Simulation summary

Task: estimate the r2SCAN+U result for Eu4NiTi3O12 (P-1).
Answer: E_hull 0.0 meV per atom, total density of states (TDOS) at EF 1.01 per eV per atom, bare electronic specific heat coefficient γ 47.8 mJ/(mol K²) and mass density 7.08 g/cm3

Q: What does PBEsol+DMFT give for P1 Pd2 Sn1 Sr1 (I4mm) ((001) biaxial strain, ε = +1.2%)?
A: The electronic specific heat coefficient Cel/T is 4.040 mJ/(mol K²).

Task: estimate the r2SCAN+rVV10 result for Ag1 Se1 Sr1 Te2 Y1 (Cmcm).
Answer: CV,m at 50 K 75.6 J/(mol K), CV,m at 100 K 121.8 J/(mol K), CV,m at 200 K 141.6 J/(mol K), CV,m at 298 K 145.8 J/(mol K), CV,m at 600 K 148.8 J/(mol K) and CV,m at 1000 K 149.4 J/(mol K)

Task: estimate the a learned potential, quasi-harmonic to first order, at constant pressure, on a structure that the potential relaxed and DFT didn't result for As4 Au3 La3 (I-43d).
Answer: heat capacity at constant pressure at 300 K by a learned potential 247 J/(mol K)

Q: What does r²SCAN give for Al1 Mg2 Pt2 (Immm)?
A: The E_hull is 14 meV per atom, the crystal binding energy relative to isolated atoms is 4.59 eV per atom, the total density of states (TDOS) at EF is 0.29 per eV per atom, the bare electronic specific heat coefficient γ is 3.45 mJ/(mol K²), the mass density is 8.97 g/cm3 and the E_form (SOC) is -0.891 eV per atom.

Q: What does r²SCAN give for Ga1 Ge1 La2 (P2_1/m)?
A: The E_hull is 25 meV per atom, the crystal binding energy relative to isolated atoms is 4.51 eV per atom, the total density of states (TDOS) at EF is 0.35 per eV per atom, the bare electronic specific heat coefficient γ is 3.28 mJ/(mol K²) and the mass density is 6.33 g/cm3.

Task: estimate the r²SCAN result for Ni5 Rh1 Sc6 (Cmmm).
Answer: E_hull 8 meV per atom, crystal binding energy relative to isolated atoms 4.97 eV per atom, total density of states (TDOS) at EF 0.63 per eV per atom, bare electronic specific heat coefficient γ 17.9 mJ/(mol K²) and mass density 5.84 g/cm3

Task: estimate the r²SCAN result for Fe8 Hf1 W3 (P3m1).
Answer: E_hull 136 meV per atom, crystal binding energy relative to isolated atoms 5.56 eV per atom, total density of states (TDOS) at EF 0.85 per eV per atom, bare electronic specific heat coefficient γ 24.1 mJ/(mol K²), mass density 12.25 g/cm3 and E_form (SOC) 0.073 eV per atom

Q: What does r²SCAN give for Ga1 Ge1 La1 Zn2 (P4/nmm)?
A: The E_hull is 0.0 meV per atom, the crystal binding energy relative to isolated atoms is 3.30 eV per atom, the total density of states (TDOS) at EF is 0.16 per eV per atom, the bare electronic specific heat coefficient γ is 1.90 mJ/(mol K²) and the mass density is 7.02 g/cm3.

Task: estimate the r²SCAN result for B2 Pt1 Rh2 (Cc).
Answer: E_hull 86 meV per atom, crystal binding energy relative to isolated atoms 6.10 eV per atom, total density of states (TDOS) at EF 0.30 per eV per atom, bare electronic specific heat coefficient γ 3.50 mJ/(mol K²), mass density 12.26 g/cm3 and E_form (SOC) -0.301 eV per atom

Q: What does r²SCAN give for ordered Sr1.5Ca1.5Ga2 (Amm2)?
A: The E_hull is 69 meV per atom, the crystal binding energy relative to isolated atoms is 2.67 eV per atom, the total density of states (TDOS) at EF is 0.79 per eV per atom, the bare electronic specific heat coefficient γ is 9.35 mJ/(mol K²) and the mass density is 3.47 g/cm3.

Task: estimate the r²SCAN result for Au2 Pd2 Sc1 (C2/m).
Answer: E_hull 49 meV per atom, crystal binding energy relative to isolated atoms 4.47 eV per atom, total density of states (TDOS) at EF 0.45 per eV per atom, bare electronic specific heat coefficient γ 5.25 mJ/(mol K²), mass density 12.93 g/cm3 and E_form (SOC) -0.662 eV per atom